Calculations on InAl5As3P3 (P3m1) ((0001)-plane biaxial strain: -3%) with r2SCAN yield a volume per atom of 21.5 Å³ per atom.

Calculations on LuPO4 (P4/nbm) with PBEsol yield an εs of 11.8.